Calculated properties

| crystal | space group | functional | remark | result |
|---|---|---|---|---|
| Pt₅Ni₄ | No. 12 | DFT (r2SCAN) | doubtful | conventional cell volume (Z = 2) 242.5 Å³ |
| K3NpMo2O10 | P-1 | r2SCAN+U | - | conventional cell volume (32 atoms) 565.8 Å³; volume per atom 17.68 Å³ |
| MgSeO₄ | No. 63 | DFT (r2SCAN) | - | conventional cell volume 289.2 Å³; number of formula units Z 4 |
| PbHgSe₂ | No. 123 | DFT (PBEsol) | - | conventional cell volume (8 atoms) 201.5 Å³; volume per atom 25.19 Å³ |
| 4H-Si | No. 194 | DFT (PBEsol) | - | conventional cell volume 160.4 Å³; number of atoms in the cell 8 |
| BaGa₂Se₄ | No. 66 | DFT (r2SCAN) | - | conventional cell volume 824.9 Å³; number of atoms in the cell 28 |
| InTaO₄ | No. 216 | DFT (PBEsol) | - | conventional cell volume 704.6 Å³; number of formula units Z 4 |
| ScGe₂SbSe₅ | No. 156 | rVV10 | - | conventional cell volume 233.6 Å³; number of atoms in the cell 9 |
| laitakarite (Bi₄Se₃) | No. 166 | DFT-LDA | - | conventional cell volume (hexagonal axes) 610.0 Å³; number of formula units Z 3 |
| TaWSe₃S | No. 6 | HSE06+D3(BJ) | - | conventional cell volume 113.6 Å³; number of formula units Z 1 |
| CdSnF₆ | No. 201 | r2SCAN+rVV10 | - | conventional cell volume 505.3 Å³; number of atoms in the cell 32 |
| GaAl₄Sb₅ | No. 44 | PET-MAD-S 1.6 (machine-learned potential) | - | conventional cell volume 588.6 Å³; number of atoms in the cell 20 |
| ScZr3C2ON | Pm | DFT (r2SCAN) | - | conventional cell volume 99.44 Å³; number of formula units Z 1 |
| CSi₅ | No. 156 | SevenNet-l3i5 (machine-learned potential) | - | conventional cell volume 100.4 Å³; number of atoms in the cell 6; volume per atom 16.73 Å³ |
| PbHg3Te4 | I-42m | SevenNet-0 (machine-learned potential) | - | conventional cell volume (Z = 2) 634.4 Å³; volume per atom 39.65 Å³ |
| HfZr3Al4 | Cm | DFT (r2SCAN) | - | conventional cell volume (16 atoms) 310.5 Å³ |
| CrAu₈Ag₂ | No. 2 | DFT (PBEsol) | not the ground state | conventional cell volume (Z = 1) 183.9 Å³ |
| Li₅BiO | No. 216 | DFT (PBEsol) | - | conventional cell volume (28 atoms) 478.1 Å³; volume per atom 17.08 Å³ |
| CrB-type ScSi | - | DFT (r2SCAN) | - | conventional cell volume (8 atoms) 144.6 Å³ |
| ZrNF | No. 11 | r2SCAN+rVV10 | - | conventional cell volume (6 atoms) 75.90 Å³ |
| Lu₆WO₁₂ | No. 148 | DFT (r2SCAN) | - | conventional cell volume (hexagonal axes) 734.2 Å³; number of formula units Z 3 |
| V₂CrTa₃C₆ | No. 12 | PET-OMat-S (machine-learned potential) | - | conventional cell volume 243.9 Å³; number of atoms in the cell 24 |
| Ge₃Se₇ | No. 2 | r2SCAN+rVV10 | - | conventional cell volume (Z = 2) 594.4 Å³; volume per atom 29.72 Å³ |
| RbBeAs | P-6m2 | DFT (r2SCAN) | - | conventional cell volume 73.31 Å³; number of formula units Z 1 |